DFT results

* Al2 P2 S5 Se1 (Cm, #8): r²SCAN+D3(BJ) conventional cell volume 459.3 Å³, number of formula units Z 2
* B2 Co3 Zr1 (P6/mmm, #191): GGA-PBEsol conventional cell volume 60.18 Å³, number of atoms in the cell 6, volume per atom 10.03 Å³
* Al1 As1 N1 Y1 (P3m1, #156): r²SCAN conventional cell volume 81.32 Å³, number of atoms in the cell 4
* Ga1 Mg4 Si3 (Pmm2, #25): r²SCAN conventional cell volume 151.1 Å³, number of atoms in the cell 8
* Gd1 In3 O6 (P-3m1, #164): r²SCAN conventional cell volume (10 atoms) 139.7 Å³
* rhombohedral perovskite potassium niobium oxide: AM05 conventional cell volume (hexagonal axes) 194.2 Å³, number of atoms in the cell 15, volume per atom 12.95 Å³
* HgGa4As4S (R3m): r²SCAN+rVV10 conventional cell volume (hexagonal axes) 690.3 Å³, number of atoms in the cell 30
* O5 Sr1 Te1 Ti1 (P-1, #2): r²SCAN conventional cell volume 469.8 Å³, number of atoms in the cell 32, volume per atom 14.68 Å³
* L21 HfAu2In: LDA conventional cell volume (16 atoms) 289.7 Å³, volume per atom 18.11 Å³
* La2MnCo3Ge4 (C222): HSEsol (remark: doubtful) conventional cell volume 368.7 Å³, number of atoms in the cell 20
* Cd4 Se1 Te6 Zn3 (Cm, #8): PBE+D3 conventional cell volume 881.1 Å³, number of formula units Z 2, volume per atom 31.47 Å³
* N1 Zr2 (P42/mnm, #136): SG4 conventional cell volume 94.43 Å³, number of atoms in the cell 6
* In1 N6 Sc4 Y1 (P-3m1, #164): PET-OMAD-S (machine-learned potential) conventional cell volume (Z = 1) 142.6 Å³
* Al2 Ga3 N4 P1 (R3m, #160): HSE06 conventional cell volume (hexagonal axes) 374.5 Å³, number of formula units Z 3
* L12 Fe3Pt (Pm-3m): GGA-PBEsol conventional cell volume 49.50 Å³, number of formula units Z 1
* Ag8 Cd4 Se8 Si3 Sn1 Te8 (C2, #5): r²SCAN+rVV10 conventional cell volume 1821 Å³, number of formula units Z 2